Crystal & Space group & System & Functional & Result \\
\hline
ScSe3 & Cmcm & - & r2SCAN+rVV10 & rate of change of the top mode's frequency with pressure 4.5 cm-1/GPa; Grüneisen parameter of the highest-frequency mode 0.99; γ_min for phonon modes with ω ≥ 50 cm-1 0.72; bulk modulus 51 GPa \\
Pt2GaAl3 & Pmc21 & - & r²SCAN & mean atoms-in-molecules (AIM) charge on Pt -3.18 e; mean atoms-in-molecules (AIM) charge on Ga 0.44 e; mean atoms-in-molecules (AIM) charge on Al 1.97 e \\
strontium metaborate & Pbcn & Cl incorporated on the O sublattice, crystallographic site 8d, x/a = 0.09, y/b = 0.24, z/c = 0.59 & r2SCAN with HSE06 band edges & transition level (+1/−1) above Ev 4.53 eV; transition level (+1/−1) below Ec 2.31 eV \\
Ag2HgSnSeS3 & Cm & - & PBEsol & formation energy -0.24 eV per atom \\
HfRh4Zn2Al & P4/mmm & - & r²SCAN & Al-site Vzz 0.11 ×10²¹ V/m²; asymmetry parameter of the electric field gradient at Al 0.00; magnitude of e²qQ/h at the Al site 0.399 MHz; highest Al NQR frequency 0.120 MHz \\
lutetium orthoaluminate & R3c & - & PBEsol & lowest Γ-point phonon frequency excluding acoustic modes (imaginary reported as negative) 107.7 cm-1 \\
Ta4Si2CN & P-3m1 & - & TPSS & formation energy -0.60 eV per atom \\
Cr(SeO3)F & P-1 & at 600 K & r2SCAN+U & a-axis κph within one 100 nm crystallite 3.2 W/(m·K); κL ∥ b (within one 100 nm grain) 3.5 W/(m·K); lattice thermal conductivity along the c axis within a single 100 nm grain 3.5 W/(m·K) \\
Nb2CoPt & P4/mmm & - & r²SCAN & unscreened Drude plasma frequency ħω_p 5.88 eV; lowest principal unscreened plasma frequency 5.05 eV; first (lowest) plasmon energy 14.30 eV; negative of the ratio of the real to the imaginary part of the permittivity at 633 nm 0.16; absorptance averaged over the solar spectrum in the opaque limit 34 %; daylight transmittance of a 10 nm film 16 % \\
Ag2HgGeS4 & Pc & F incorporated on the S sublattice, Wyckoff position 2a (0.37, 0.33, 0.27) & HSE06 & donor level (+1/0) above Ev 1.52 eV; donor level (+1/0) below Ec 0.01 eV \\
Cu3AsS4 & Pmn21 & - & r2SCANh & magnetization M 0.00 μB per atom \\
Heusler Pd2TiAl & Fm-3m & - & r²SCAN & ε2^inter(3 eV) 8.3; ε2^inter(5 eV) 9.3 \\
BaO(100) [Fm-3m]/Na3Sb(0001) [P63/mmc] junction & - & - & r2SCAN+rVV10 & work of separation 0.52 J/m2; shortest distance across the interface 2.27 Å; interfacial dipole energy -0.83 eV \\
La6SbAs3P2 & C2/m & - & r2SCAN+rVV10 & DOS at EF with SOC 0.05 per eV per atom \\
PtVO4 & I41md & - & r²SCAN & average Bader volume of Pt 12.2 Å3; average Bader volume of V 7.0 Å3; average Bader volume of O 10.7 Å3 \\
C18H15Cl6NO5 & P1 & - & r2SCAN+rVV10 & mean atoms-in-molecules (AIM) charge on C 0.34 e; mean atoms-in-molecules (AIM) charge on H 0.17 e; mean atoms-in-molecules (AIM) charge on O -1.23 e; mean atoms-in-molecules (AIM) charge on N -1.26 e; mean atoms-in-molecules (AIM) charge on Cl -0.23 e \\